Computed values

## CaCl2-type platinum dioxide
r2SCAN+rVV10 results
volume of the unit cell: 63.66 Å³
number of atoms in the cell: 6

## AgCuNiSn (Pmmm)
r2SCAN+rVV10 results
volume of the unit cell (4 atoms): 58.96 Å³

## CoMgPr4 (F-43m)
r2SCAN results
volume of the unit cell (Z = 16): 2813 Å³

## Al6Cu2Mo2Ta (Cm)
PBE results
volume of the unit cell: 330.8 Å³
number of formula units Z: 2
volume per atom: 15.04 Å³

## KORb (R-3m)
PET-OMat-S (machine-learned potential) results
remark: doubtful: it relaxed to a cell whose proportions differ from the given one's by over 8%
volume of the unit cell (hexagonal axes): 459.9 Å³
number of atoms in the cell: 18

## La3PbC (Pm-3m)
PBEsol results
volume of the unit cell: 140.4 Å³
number of formula units Z: 1

## F6LiNbV (P42nm)
r2SCAN results
volume of the unit cell (Z = 2): 220.0 Å³

## CoIn2 (P4/mmm)
r2SCAN results
volume of the unit cell (Z = 1): 57.67 Å³

## silicon-III
Tersoff (force field) results
volume of the unit cell: 293.4 Å³
number of atoms in the cell: 16

## AuClCsI2 (I4/mmm)
r2SCAN+rVV10 results
volume of the unit cell: 737.4 Å³
number of formula units Z: 4

## AgAu4Ga (Imma)
r2SCAN results
volume of the unit cell: 421.4 Å³
number of formula units Z: 4
volume per atom: 17.56 Å³

## LiRhSnTi (F-43m)
PBEsol results
volume of the unit cell (16 atoms): 240.6 Å³
volume per atom: 15.04 Å³

## Mo9Nb2W (Immm)
r2SCAN results
volume of the unit cell: 384.0 Å³
number of formula units Z: 2
volume per atom: 16.00 Å³

## CoFeMnNi5 (P4/mmm)
PET-OMat-S (machine-learned potential) results
volume of the unit cell (Z = 1): 89.04 Å³

## Bi3O12Yb4 (P1)
r2SCAN results
volume of the unit cell (19 atoms): 263.9 Å³
volume per atom: 13.89 Å³

## Ba2Cu3F12K2 (C2/m)
PBE results
volume of the unit cell: 599.6 Å³
number of formula units Z: 2

## NiPt2Zn (P4/mmm)
r2SCAN results
volume of the unit cell (Z = 1): 54.52 Å³

## C4Ge2PbSn5 (P1)
LDA results
volume of the unit cell: 226.6 Å³
number of atoms in the cell: 12

## CoFe3N4 (Amm2)
MACE-MPA-0 (machine-learned potential) results
volume of the unit cell (16 atoms): 154.7 Å³

## AuInN2Zr4 (P-6m2)
LDA results
volume of the unit cell (8 atoms): 130.0 Å³

## LiHfPtTl (F-43m)
WC results
volume of the unit cell: 274.1 Å³
number of atoms in the cell: 16

## MgO (Fm-3m)
PBEsol results
volume of the unit cell (Z = 4): 74.61 Å³

## Ba2N5W2 (C2/m)
r2SCAN+rVV10 results
volume of the unit cell: 299.5 Å³
number of atoms in the cell: 18

## CaCd3F8 (Pm-3m)
PET-OMAD-S (machine-learned potential) results
volume of the unit cell (Z = 1): 157.4 Å³
volume per atom: 13.12 Å³